DFT results

| crystal | space group | method | result |
|---|---|---|---|
| TaNiPt2 | Pmmn | r²SCAN | cell volume 115.8 Å³; number of atoms in the cell 8 |
| Ca1 Ge2 Sn1 | P4/mmm | AM05 | volume of the unit cell (4 atoms) 88.06 Å³ |